Calculated properties

BeZnSn2As4 (I-4), temperature: 300 K by r2SCAN meta-GGA -> median free path of the heat carriers 220 nm, median v_g of heat-carrying phonons 2.2 km s⁻¹, τ_median of heat-conducting phonons 79 ps